First-principles data

| Crystal | Space group | System | Method | Result |
|---|---|---|---|---|
| LiCrV2O7 | C2 | - | r2SCAN+U | effective density of states in the valence band at 300 K 9e+19 per cm³; spacing between the uppermost valence band and the next one of like spin 0.11 eV; absolute VBM↑–VBM↓ separation 1.22 eV |
| Sc6NiAl2 | P-62m | - | r2SCAN | C11 126 GPa; C12 54.9 GPa; C13 49.7 GPa; C33 112 GPa; C44 52.6 GPa |
| C6H12N5NaO5 | P-1 | - | r2SCAN+rVV10 | mean Na Bader volume 8.4 Å^3; mean C Bader volume 9.5 Å^3; mean O Bader volume 18.3 Å^3; mean N Bader volume 12.9 Å^3; mean H Bader volume 3.2 Å^3 |
| (111) TbPt4In surface | F-43m | top layer 3 Pt, then Tb | r2SCAN | work function φ 5.23 eV |